BP in P63/mmc by GFN1-xTB (tight binding) (remark: doubtful: it relaxed to a cell whose proportions differ from the given one's by over 8%) => unit cell volume (Z = 2) 42.64 Å³
PbGe2O6 in P-31m, trigonal by r2SCAN+rVV10 => unit cell volume 96.30 Å³, number of formula units Z 1, volume per atom 10.70 Å³
V3Rh2Pt intermetallic in P4/mmm, tetragonal by r²SCAN => unit cell volume 81.63 Å³, number of atoms in the cell 6
Pt5Zn3 intermetallic in Cmmm, orthorhombic by PBEsol => unit cell volume (Z = 2) 229.0 Å³
Hg4SSeTe2 in P2/m, monoclinic by PBE => unit cell volume 208.2 Å³, number of atoms in the cell 8
magnesium zinc oxide (Mg3Zn2O5) in Immm, orthorhombic by MACE-MPA-0 (machine-learned potential) => unit cell volume 197.4 Å³, number of formula units Z 2
hcp elemental tantalum in P63/mmc, hexagonal by spline MEAM (force field) => unit cell volume 38.87 Å³, number of atoms in the cell 2
strontium lanthanum iron oxide (SrLaFe2O6) in Fm-3m, cubic by MS-PBEl => unit cell volume (40 atoms) 462.0 Å³
PtMoS2Te2 in P3m1, trigonal by LDA => unit cell volume (Z = 1) 121.1 Å³, volume per atom 20.18 Å³
HfV2SiC4 in P3m1 by r2SCAN+rVV10 => unit cell volume (Z = 1) 96.96 Å³, volume per atom 12.12 Å³
CaLa3Co intermetallic in Pm-3m, cubic by r²SCAN => unit cell volume (Z = 1) 174.5 Å³
strontium titanium trioxide (SrTiO3) in P4mm, tetragonal by PBE => unit cell volume 61.60 Å³, number of formula units Z 1
niobium tetratelluride (NbTe4) in P4/mcc, tetragonal by PBE => unit cell volume 303.8 Å³, number of atoms in the cell 10, volume per atom 30.38 Å³
tantalum silicide (Ta3Si4) in I4/mmm, tetragonal by MACE-MPA-0 (machine-learned potential) => unit cell volume (Z = 2) 213.5 Å³, volume per atom 15.25 Å³
Zr2STe2Se in Cm by rVV10 (remark: doubtful: it relaxed to a cell whose proportions differ from the given one's by over 8%) => unit cell volume 340.6 Å³, number of atoms in the cell 12
Ag4PbSiS6 in Cm, monoclinic by r²SCAN => unit cell volume (24 atoms) 561.8 Å³, volume per atom 23.41 Å³
NiZr3S6 in R-3 by r²SCAN => unit cell volume (hexagonal axes) 591.3 Å³, number of atoms in the cell 30, volume per atom 19.71 Å³
iron platinum (FePt) in Pm-3m, cubic by PET-OMat-S (machine-learned potential) (remark: not the ground state) => unit cell volume (Z = 1) 28.39 Å³
CaNbNO2 in P4mm, tetragonal by PBEsol => unit cell volume (Z = 1) 66.87 Å³
BaGe3TeSe3 in Cm, monoclinic by PBEsol => unit cell volume (32 atoms) 850.5 Å³
Hf4Mo intermetallic in I4/m, tetragonal by HSE06 => unit cell volume (10 atoms) 213.0 Å³
mercury indium aluminum telluride (HgInAlTe4) in I-4, tetragonal by HISS+SOC => unit cell volume (Z = 2) 477.3 Å³
Au2In3Sn intermetallic in R3m, rhombohedral by PBEsol => unit cell volume (hexagonal axes, 18 atoms) 426.0 Å³
Sc2FeSn6 intermetallic in Cmmm, orthorhombic by r²SCAN => unit cell volume 413.3 Å³, number of formula units Z 2, volume per atom 22.96 Å³
RbPtIn3Pb in Pmm2 by HSE06 => unit cell volume 204.3 Å³, number of formula units Z 1
Cu4La3SbO4S2Se2 in I4mm, tetragonal by SevenNet-l3i5+D3(BJ) (machine-learned potential) => unit cell volume (32 atoms) 532.2 Å³, volume per atom 16.63 Å³
vanadium niobium sulfide (VNbS4) in P-6m2, hexagonal by LDA (remark: doubtful) => unit cell volume (6 atoms) 102.9 Å³
V4CP3 in P63/mmc, hexagonal by r²SCAN => unit cell volume (Z = 2) 193.4 Å³
GaAl6BN8 in P-4m2, tetragonal by PBEsol => unit cell volume (Z = 1) 159.0 Å³, volume per atom 9.940 Å³
Pb3SnSe4 in P4/mmm by PET-OMat-S (machine-learned potential) => unit cell volume (Z = 1) 236.0 Å³
ZrAuZn2 in Cmcm by r²SCAN => unit cell volume (16 atoms) 270.7 Å³, volume per atom 16.92 Å³
CsRb2At3 in P-3m1, trigonal by r2SCAN+rVV10 => unit cell volume 327.8 Å³, number of formula units Z 1